We ran GW (G0W0 from HSE06) on orthorhombic VRhAs (vanadium rhodium arsenide) (space group Pnma, orthorhombic) and found that its Z_VBM is 0.72 and its quasiparticle renormalization factor Z at the CBM is 0.73.
When Co3S4 (space group Fd-3m) is calculated with GW (G0W0 from r2SCAN), the Z_VBM is 0.66 and the quasiparticle renormalization factor Z at the CBM is 0.67.
When monoclinic BiCo2F9 (bismuth cobalt fluoride) (space group C2, monoclinic) is calculated with GW (G0W0 from r2SCAN), the Z_VBM is 0.64 and the quasiparticle renormalization factor Z at the CBM is 0.59.
When CuHg2GaSe4 (space group I-42m) is calculated with GW (G0W0 from HSE06), the Z_VBM is 0.72 and the quasiparticle renormalization factor Z at the CBM is 0.76.
We ran GW (G0W0 from r2SCAN) on monoclinic AgInTeS (space group Cc, monoclinic) and found that its Z_VBM is 0.75 and its quasiparticle renormalization factor Z at the CBM is 0.78.